Computed values

[r²SCAN] Ag1 Au3 Ba2 Sn4 (#115): N(EF) with SOC = 0.41 per eV per atom
[r²SCAN+rVV10] Ag1 Ga1 Mg1 Te3 (#8), at 300 K: ω at 50% κph accumulation = 22 1/cm, ω at 90% κph accumulation = 72 1/cm
[a learned potential] a-Si-Sc-O (cation ratio Si:Sc = 82:18): mass per unit volume = 2.371 g/cc, number density (ρN) = 67.360 atoms/nm³, average cation coordination number = 4.215
[r²SCAN+rVV10] As2 Se2 Si2 Zn1 (#111): theoretical density = 4.60 g/cc, cohesive energy (E_coh) = 3.61 eV atom⁻¹
[r²SCAN+rVV10 with HSE06 band edges] Mg1 Se1 Te1 Zn1 (#160), F dopant on a Te site (F_{Te}): (+1/−1) defect level above the top of the valence band = 1.52 eV, (+1/−1) defect level below the bottom of the conduction band = 1.01 eV
[r²SCAN] chalcopyrite ZnGeP2 (#122): C11 = 136 GPa, C12 = 57.5 GPa, C13 = 59.6 GPa, C33 = 135 GPa, C44 = 71.3 GPa, C66 = 70.1 GPa
[r²SCAN] Bi2 O6 Sr1 (#162): shear modulus of elasticity = 38 GPa, elastic modulus = 98 GPa
[HSE] As1 Rh1 Se1 (#198): theoretical smallest valence-to-conduction band separation at the same k-point = 1.95 eV
[r²SCAN] Sc3ZrSn2 (P-4m2): d ln μ/d ln V of the magnetic moment μ = 1.14, K = 76.6 GPa
[r²SCAN] Ba2 Cu1 O6 W1(101) slab (#139), half a plane of Cu termination above BaO2, from the bulk band edges: surface EA = 3.18 eV
[GGA-PBEsol] Cd2 Hg1 Mg2 Te5 (#8), +2% biaxial strain in the (001) plane: theoretical min. direct gap = 0.813 eV
[r²SCAN+rVV10 with HSE06 band edges] Sb(0001) on Li2CO3(001) (zabuyelite structure): electron injection barrier = 3.94 eV
[r²SCAN] Ba2Pd(AsO4)2 (C2/m): electron effective mass = 2.30 m_e
[r²SCAN] Y4MgAg3 (Pmmm): E_f = -0.26 eV atom⁻¹
[HSE] Ge2IF3 (C2221): theoretical smallest valence-to-conduction band separation at the same k-point = 3.93 eV, bandgap calculated with spin–orbit coupling (SOC) = 3.62 eV, theoretical minimum vertical band gap in the presence of SOC = 3.72 eV
[r²SCAN] amorphous Si55Al37Ti8 oxide (remark: a learned potential made the glass): formation energy per atom (ΔEf) = -2.989 eV atom⁻¹
[r²SCAN+rVV10] As7 In8 P1 (#216): theoretical Eg = 0.23 eV
[r²SCAN] La1 O4 Sr3 (#129): theoretical density = 5.64 g/cc, energy above the lowest-energy combination of other phases = 18 meV/atom, density of states at the Fermi energy = 0.10 per eV per atom
[r²SCAN+U] Al1 Co2 La1 O5 (#15): V/N = 10.7 Å³ per atom
[r²SCAN+rVV10] amorphous La60Hf40 oxide (remark: a learned potential made the glass): κ_min (Cahill-Pohl, 300 K) = 0.73 W/(m·K), Cahill–Pohl κ_min(T → ∞) = 0.79 W/(m·K), longitudinal acoustic velocity = 4.39 km s⁻¹, S-wave velocity = 2.17 km s⁻¹
[HSE] Ca1 Ce1 N2 (#141): theoretical smallest valence-to-conduction band separation at the same k-point = 2.23 eV
[r²SCAN] Ge2 La6 Mg1 S14 (#143), at 600 K: lattice contribution to the thermal conductivity along a within one grain of size 100 nm = 0.83 W/(m·K), grain-interior phonon thermal conductivity parallel to b at 100 nm grain size = 0.83 W/(m·K), lattice thermal conductivity along the c axis within a single 100 nm grain = 1.1 W/(m·K)
[r²SCAN] Cr1 Fe4 Pd1 (#216): saturation magnetic polarisation Js = 1.09 T, Fermi-level spin polarization = -54 %
[PET-OMat-S (machine-learned potential)] Co3Pd5 (P4/mmm) (remark: without LO-TO splitting): highest-frequency Γ mode without LO–TO splitting = 230 1/cm
[GGA-PBEsol] FeCuC5N6O (I4mm), -2.4% biaxial strain in the (001) plane: softest optical mode frequency at q = 0 (negative if unstable) = -70.97 1/cm
[r²SCAN+rVV10] Al5 Nb3 O12 (#165): V/N = 9.9 Å³ per atom
[r²SCAN] Ir1 Y1 Zn1 (#62): V/N = 18.8 Å³ per atom
[r²SCAN+U] Fe2 O12 P3 Sn1 (#167) (remark: Force constants that were fitted to randomly displaced supercells do give a clearly imaginary mode, which these waves may have missed): phonon free energy at 50 K = 87 meV/atom, phonon free energy at 100 K = 85 meV/atom, phonon free energy at 200 K = 76 meV/atom, phonon free energy at 298 K = 61 meV/atom, phonon free energy at 600 K = -18 meV/atom, phonon free energy at 1000 K = -174 meV/atom
[r²SCAN + SOC] ZnBe3Te4 (P-43m), holes: thermopower at 900 K for a doping level of 1e+18 cm⁻³ = 607 μV K⁻¹, thermopower at 900 K for a doping level of 1e+19 cm⁻³ = 409 μV K⁻¹, thermopower at 900 K for a doping level of 1e+20 cm⁻³ = 221 μV K⁻¹, thermopower at 900 K for a doping level of 1e+21 cm⁻³ = 85 μV K⁻¹
[r²SCAN] Pt2 Zn1 (#12): 5d-projected local density of states at the Fermi level per eV per platinum atom = 0.63, 3d-projected local density of states at the Fermi level per eV per zinc atom = 0.010
[HSE06+D3] FeB-type LaSi: E_f = -0.90 eV atom⁻¹ [measured: formation enthalpy -130 kJ/mol (298 K)]
[r²SCAN+U] α-FeMoO4 (C2/m): electron mass 8° off the a-axis = 3.7 m_e, electron effective mass along a direction 8° from the reciprocal axis c* = 7.6 m_e, electron effective mass along b = 14 m_e